First-principles data

Q: What does rev-vdW-DF2 give for H5NCl2 (Imm2, no. 44)?
A: The volume is 14 Å³ per atom.